Computed values

Re3N (space group P-6m2); r²SCAN; unit cell volume (4 atoms) 48.84 Å³; volume per atom 12.21 Å³
KSrPb2Hf2TiTaS12 (space group Pm); r²SCAN; volume of the conventional unit cell (Z = 1) 461.6 Å³; volume per atom 23.08 Å³
NaLiSi2 (space group Imm2); PBEsol; unit cell volume 202.3 Å³; number of formula units Z 2; volume per atom 25.29 Å³
C$_{9}$H$_{14}$Cl$_{4}$ (space group #2); r2SCAN+rVV10; unit cell volume (54 atoms) 538.4 Å³